DFT results

## orthorhombic BaCoPuS3 [Cmcm]
r2SCAN meta-GGA results
cell volume (Z = 4): 572.4 Å³